Calculated properties

Compound & Space group & Method & 50 K vibrational entropy [J/(mol K)] & 100 K vibrational entropy [J/(mol K)] & 200 K vibrational entropy [J/(mol K)] & 298 K vibrational entropy [J/(mol K)] & 600 K vibrational entropy [J/(mol K)] & 1000 K vibrational entropy [J/(mol K)] \\
\hline
ordered Ba0.25Sr0.75Te & Pm-3m, #221 & r²SCAN+rVV10 & 17.0 & 42.4 & 74.2 & 93.6 & 128.2 & 153.6 \\
ScB2C2 & Pbam, #55 & DFT-r2SCAN & 0.5 & 6.0 & 25.5 & 47.5 & 106.0 & 161.5 \\
SnP2O6F2 & P-3, #147 & r²SCAN+rVV10 & 14 & 51 & 123 & 187 & 332 & 459 \\
AgInTeSe & I212121, #24 & r²SCAN+rVV10 & 42.0 & 86.8 & 147.2 & 185.2 & 253.6 & 304.4 \\
FeSn(BO3)2 & P-1, #2 & r²SCAN+U & 5 & 28 & 87 & 142 & 271 & 385 \\
Y2Mo2O7 & I41/a, #88 & r²SCAN+U & 13 & 53 & 142 & 220 & 386 & 520 \\
La2TeO6 & P212121, #19 & DFT-r2SCAN & 15.3 & 54.0 & 130.5 & 194.4 & 331.2 & 441.0 \\
Pt2VS6 & P-1, #2 & r²SCAN+rVV10 & 21.6 & 65.7 & 160.2 & 234.9 & 380.7 & 493.2 \\
K2Na2CeO4 & C2/m, #12 & DFT-r2SCAN & 16.2 & 63.9 & 160.2 & 234.9 & 381.6 & 493.2 \\
YbBi2O4Br & P4/mmm & DFT-r2SCAN & 28.8 & 80.0 & 164.8 & 228.8 & 356.0 & 456.0 \\
Bi2O2S & Pnnm, #58 & DFT-r2SCAN & 29.0 & 66.5 & 125.0 & 167.0 & 248.5 & 311.0 \\
NiBi3 & Pnma, #62 & r²SCAN+rVV10 & 52.8 & 104.8 & 168.0 & 206.4 & 275.6 & 326.4 \\